Calculated properties

[r2SCAN] Al₅C₃N (P6₃/mmc, #194): Ps = 0.0 μC cm⁻²
[r2SCAN] Li2BaZrS4 (I-42m): energy above the convex hull = 66 meV per atom, cohesive energy = 4.68 eV per atom, crystallographic density Dx = 3.18 g/cm^3
[r²SCAN+rVV10] Sc₂CHF (R3̄m, #166): K0 = 75 GPa
[r2SCAN] Y12Zn6Sn (Im-3): bare Drude plasma energy = 1.48 eV, lowest-energy plasmon = 12.70 eV, LSPR quality factor −ε′/ε″ (λ = 633 nm) = 0.16, solar absorptance of an opaque sample = 42 %, T_lum (film thickness 10 nm) = 28 %, avg. Im ε_inter for λ from 800 to 2500 nm = 38